Computed values

| Crystal | Symmetry | Case | measured | Theory | Result |
|---|---|---|---|---|---|
| Ba₂CaCu₂MoO₈ | P4/mmm, No. 123 | - | - | r2SCAN+U | energy above hull (E_hull) 90 meV atom⁻¹; DOS(EF) 0.11 per eV per atom; bare Sommerfeld coefficient 3.5 mJ/(mol K²); theoretical density 6.00 g/cm³ |
| MgZn₇Se₈ | C2, No. 5 | - | - | r2SCAN, harmonic | lattice vibrational entropy (r2SCAN, T = 298 K) 570 J/(mol K); frequency of the top phonon branch at Γ at the r2SCAN level, ignoring LO-TO splitting 299 cm-1; largest-magnitude imaginary frequency in the r2SCAN phonon spectrum (shown as negative, 0 if none) 0 cm-1; softest optical mode frequency at the Γ point (r2SCAN, negative for an unstable mode) 58 cm-1; r²SCAN mean phonon frequency 159 cm-1; E_ZPE (r2SCAN) 29.5 meV atom⁻¹ |
| NiAuPb₂ | P-3m1, No. 164 | -2.4% (10-10) biaxial strain | - | PBEsol+DMFT | coefficient of the T-linear term in the electronic heat capacity 5.596 mJ/(mol K²) |
| PdCuAs₆ | C2/m, No. 12 | - | - | DFT (r2SCAN) | energy above hull (E_hull) 49 meV atom⁻¹; atomization energy per atom 3.24 eV atom⁻¹; DOS(EF) 0.45 per eV per atom; bare Sommerfeld coefficient 8.56 mJ/(mol K²); theoretical density 6.39 g/cm³ |
| Zr₃TiSn₂ | Ibam, No. 72 | - | - | DFT (r2SCAN) | energy above hull (E_hull) 34 meV atom⁻¹; atomization energy per atom 5.24 eV atom⁻¹; DOS(EF) 0.58 per eV per atom; bare Sommerfeld coefficient 8.28 mJ/(mol K²); theoretical density 7.00 g/cm³; formation energy per atom including spin-orbit coupling -0.528 eV atom⁻¹ |
| CaLaMnMoO₆ | Pc, No. 7 | - | - | r2SCAN+U | Cv(50 K) 34 J/(mol K); Cv(100 K) 92 J/(mol K); Cv(200 K) 168 J/(mol K); Cv(298 K) 203 J/(mol K); Cv(600 K) 236 J/(mol K); Cv(1000 K) 244 J/(mol K) |
| HfFe2Al | Fm-3m | - | - | PBEsol+DMFT | coefficient of the T-linear term in the electronic heat capacity 24.456 mJ/(mol K²) |
| Cu3Sn | I4/mmm | - | Cu3Sn (phase not stated): density = 8.9 g/cm³ (298 K); Cu3Sn (ε): formation enthalpy = -0.085 eV/atom (298 K) | DFT (r2SCAN) | energy above hull (E_hull) 68 meV atom⁻¹; atomization energy per atom 3.67 eV atom⁻¹; DOS(EF) 0.22 per eV per atom; bare Sommerfeld coefficient 2.08 mJ/(mol K²); theoretical density 9.17 g/cm³; formation energy per atom including spin-orbit coupling 0.069 eV atom⁻¹ |
| geikielite (magnesium titanate) (MgTiO3) | R-3, No. 148 | - | linear thermal expansion coefficient = 9.2 10⁻⁶/K (313 to 673 K, commercial dielectric ceramic grade), heat capacity = 91.9 J/(mol K) (geikielite, 298.15 K), standard entropy = 17.82 cal/(mol K) (geikielite, rhombohedral, 298 K) | DFT (PBEsol) | linear CTE α_avg (300 K) 8.113 ppm/K; average Grüneisen parameter at 300 K 1.385; Cp at 300 K 93.10 J/(mol K); entropy (298.15 K) 75.50 J/(mol K) |
| Zn₂In₃Ga₇ | P2/m, No. 10 | - | - | DFT (r2SCAN) | energy above hull (E_hull) 104 meV atom⁻¹; atomization energy per atom 2.40 eV atom⁻¹; DOS(EF) 0.37 per eV per atom; bare Sommerfeld coefficient 10.3 mJ/(mol K²); theoretical density 6.57 g/cm³ |
| Rh₂PtSn₄ | R-3m, No. 166 | - | - | DFT (r2SCAN) | energy above hull (E_hull) 33 meV atom⁻¹; atomization energy per atom 4.69 eV atom⁻¹; DOS(EF) 0.36 per eV per atom; bare Sommerfeld coefficient 5.88 mJ/(mol K²); theoretical density 10.21 g/cm³; formation energy per atom including spin-orbit coupling -0.452 eV atom⁻¹ |
| YMnO3 | P63cm | - | - | r2SCAN+U | entropy of lattice vibrations at 50 K 4.0 J/(mol K); entropy of lattice vibrations at 100 K 19.0 J/(mol K); entropy of lattice vibrations at 200 K 57.5 J/(mol K); entropy of lattice vibrations at 298 K 92.5 J/(mol K); entropy of lattice vibrations at 600 K 168.5 J/(mol K); entropy of lattice vibrations at 1000 K 229.5 J/(mol K) |
| MnNiRuGe | F-43m, No. 216 | - | - | DFT (r2SCAN) | energy above hull (E_hull) 44 meV atom⁻¹; atomization energy per atom 4.80 eV atom⁻¹; DOS(EF) 0.27 per eV per atom; bare Sommerfeld coefficient 2.52 mJ/(mol K²); theoretical density 9.25 g/cm³ |
| CaSc₄Ag₅ | P4/mmm, No. 123 | - | - | DFT (r2SCAN) | energy above hull (E_hull) 11 meV atom⁻¹; atomization energy per atom 3.52 eV atom⁻¹; DOS(EF) 0.67 per eV per atom; bare Sommerfeld coefficient 15.8 mJ/(mol K²); theoretical density 6.06 g/cm³ |
| Mg₂GeSe₄ | I-42m, No. 121 | - | - | r2SCAN+rVV10 | entropy of lattice vibrations at 50 K 37.1 J/(mol K); entropy of lattice vibrations at 100 K 92.4 J/(mol K); entropy of lattice vibrations at 200 K 181.3 J/(mol K); entropy of lattice vibrations at 298 K 243.6 J/(mol K); entropy of lattice vibrations at 600 K 360.5 J/(mol K); entropy of lattice vibrations at 1000 K 448.7 J/(mol K) |
| K3SbSe4 | R3c | - | - | r2SCAN+rVV10 | Cv(50 K) 95.2 J/(mol K); Cv(100 K) 153.6 J/(mol K); Cv(200 K) 184.8 J/(mol K); Cv(298 K) 192.8 J/(mol K); Cv(600 K) 197.6 J/(mol K); Cv(1000 K) 199.2 J/(mol K) |